First-principles data

| compound | space group | system | functional | result |
|---|---|---|---|---|
| Nb2CrFe3 | P63/mmc | +2.4% uniaxial strain along [0001], other dimensions held | PBEsol | average DOS within approximately ±0.4 eV of the Fermi level 1.364 states/eV per atom; spin polarisation near the Fermi level -11.76 %; largest local magnetic moment (spin contribution) 0.866 Bohr magnetons; strain energy per atom 8.416 meV per atom; σ_uniaxial (tensile > 0) 8.465 GPa |
| MoSe2TaTe2 | P3m1, #156 | antimony replacing tellurium (Sb_Te) (site 1 of 4), 1 of 12 replaced | r²SCAN+rVV10 | average DOS within approximately ±0.4 eV of the Fermi level 0.479 states/eV per atom; spin polarisation near the Fermi level -10.75 % |